DFT results

According to GGA-PBEsol, tetragonal AgCuO [P4₃22] has a unit cell volume of 179.8 Å³ and a number of formula units Z of 4.

According to DFT-LDA, orthorhombic In₃GaP₂As₂ [Amm2] has a unit cell volume of 401.3 Å³ and a number of formula units Z of 2.

At the EAM (force field) level, tetragonal Zr₄Ag₃Au₅ [I4mm] (remark: doubtful: it relaxed to a cell whose proportions differ from the given one's by over 8%) shows a unit cell volume (Z = 2) of 470.6 Å³.

According to AM05, L12 MnPt₃ has a unit cell volume (4 atoms) of 57.67 Å³ and a volume per atom of 14.42 Å³.

According to r²SCAN, orthorhombic PdPtSn₈ [C222] has a unit cell volume (Z = 2) of 482.4 Å³.

According to PET-OMat-S (machine-learned potential), rhombohedral InBSb₂ [R3m] has a unit cell volume (hexagonal axes) of 311.6 Å³ and a number of formula units Z of 3.

According to r²SCAN, tetragonal La₂MnSiN₄ [I4̄] has a unit cell volume (Z = 2) of 224.5 Å³.

According to DFT-LDA, tetragonal Mg₄Ir₂Pt [I4/mmm] has a unit cell volume of 210.3 Å³ and a number of formula units Z of 2.

According to GGA-PBEsol, Ag2TaPO6 [C2/m] has a unit cell volume of 534.9 Å³ and a number of atoms in the cell of 40.

According to r2SCAN+rVV10, trigonal lithium iodide [P3̄m1] has a unit cell volume of 128.1 Å³ and a number of formula units Z of 2.

According to r2SCAN+rVV10, trigonal Ni₃Sn₂Ir₄Te₆ [P3̄m1] has a unit cell volume (Z = 1) of 300.5 Å³.

According to r²SCAN, ellisite (Tl₃AsS₃) [R3m] has a unit cell volume (hexagonal axes, Z = 3) of 581.1 Å³ and a volume per atom of 27.67 Å³.

According to GGA-PBEsol, tetragonal NiPtCu₈ [P4/m] has a unit cell volume (10 atoms) of 116.3 Å³.

According to r2SCAN-L, tetragonal Rb₂NaLiSe₂ [P4̄m2] has a unit cell volume of 170.8 Å³ and a number of atoms in the cell of 6.

According to r2SCAN+U, triclinic Ni₂ScNbO₆ [P1̄] has a unit cell volume of 863.2 Å³ and a number of atoms in the cell of 80.

At the GGA-PBEsol level, Ga4NAs3 [P3m1] shows a unit cell volume of 158.0 Å³ and a number of atoms in the cell of 8.

According to DFT-LDA, monoclinic HfTa₃Si₄ [Pm] has a unit cell volume (8 atoms) of 120.4 Å³.

According to GGA-PBEsol, Heusler HoAu₂In has a unit cell volume (16 atoms) of 327.8 Å³ and a volume per atom of 20.49 Å³.

According to r²SCAN, Zr3AlS [Cmcm] has a unit cell volume of 403.4 Å³ and a number of atoms in the cell of 20.

According to r²SCAN, TaNb2Cr2N5 [Imm2] has a unit cell volume of 201.7 Å³ and a number of atoms in the cell of 20.

At the r2SCAN+rVV10 level, monoclinic HgV₂Te₄ [C2/m] shows a unit cell volume (14 atoms) of 377.9 Å³ and a volume per atom of 26.99 Å³.

At the MACE-MPA-0+D3(BJ) (machine-learned potential) level, monoclinic HfPtSSe₃ [Pm] shows a unit cell volume of 130.2 Å³ and a number of atoms in the cell of 6.

At the r²SCAN level, orthorhombic PbZrS₃ [Pnma] shows a unit cell volume (Z = 4) of 469.4 Å³ and a volume per atom of 23.47 Å³.

At the r²SCAN level, monoclinic InGa₂AlP₄ [Pm] shows a unit cell volume of 173.2 Å³, a number of formula units Z of 1 and a volume per atom of 21.65 Å³.